monoclinic Li$_{2}$O$_{3}$Re (space group C2/m, monoclinic) by r2SCAN -> volume of the conventional unit cell 206.6 Å³, number of formula units Z 4